Simulation summary

Within LDA, 2H-InAs is found to have a volume of the conventional unit cell (4 atoms) of 111.3 Å³ and a volume per atom of 27.82 Å³.
cubic spinel Zn₂GeO₄ (space group Fd3̄m, #227) was studied in r2SCAN, where its unit cell volume equals 577.7 Å³ and its number of formula units Z equals 8.
the titanium aluminum selenide TiAlSe (space group P4/nmm, #129) was studied in HSE06, where its unit cell volume equals 103.4 Å³ and its number of atoms in the cell equals 6.
the zinc cadmium selenide ZnCdSe₄ (space group P2₁/c, #14) was studied in SevenNet-l3i5 (machine-learned potential), where its conventional cell volume equals 281.7 Å³ and its number of formula units Z equals 2.
Hf₄C₃N (space group R3̄m, #166) was studied in PBEsol, where its conventional cell volume (hexagonal axes, 24 atoms) equals 289.4 Å³.
Within LDA, the Ir-In compound IrIn₆ (space group P4/mmm, #123) is found to have a volume of the conventional unit cell (Z = 1) of 160.9 Å³.
Within PET-OMAD-S (machine-learned potential), Mg₂GeSiN₄ (space group I4̄, #82) is found to have a volume of the conventional unit cell of 179.1 Å³ and a number of atoms in the cell of 16.
Li2HN (space group R3m) was studied in r2SCAN, where its unit cell volume (hexagonal axes, 12 atoms) equals 98.54 Å³ and its volume per atom equals 8.212 Å³.
the aluminum indium nitride Al₃InN₄ (space group Pm3̄m, #221) was studied in r2SCAN, where its unit cell volume equals 76.71 Å³ and its number of atoms in the cell equals 8.
Within r2SCAN, the hafnium titanium iridium antimonide HfTiIr₂Sb₂ (space group Pm, #6) is found to have a volume of the conventional unit cell of 481.4 Å³ and a number of formula units Z of 4.
C (space group Fmmm, #69) was studied in r²SCAN+rVV10, where its volume of the unit cell (8 atoms) equals 70.24 Å³ and its volume per atom equals 8.779 Å³.
Within MS1, fluorite-type PtSn₂ is found to have a unit cell volume (Z = 4) of 267.0 Å³.
the Ti-Nb-Cu-Al compound Ti₂NbCuAl₄ (space group Pmmm, #47) was studied in r2SCAN, where its cell volume V equals 123.3 Å³, its number of atoms in the cell equals 8 and its volume per atom equals 15.41 Å³.
Within PBE, LaLuO₂S (space group P3m1, #156) is found to have a unit-cell volume (Z = 1) of 109.7 Å³.
Within HSE06, InAsO₄ (space group I4̄, #82) is found to have a unit cell volume (12 atoms) of 238.2 Å³.
Within PBE, the Ni-Au-Sn compound Ni₂AuSn (space group P4/mmm, #123) is found to have a cell volume V of 59.82 Å³ and a number of atoms in the cell of 4.